According to r2SCAN+rVV10, KF·2H2O in Pmc21 has an exfoliation energy without layer relaxation of 104.7 meV/Å², a d<sub>interlayer</sub> (bulk) of 5.10 Å and a shortest interlayer contact of 1.70 Å.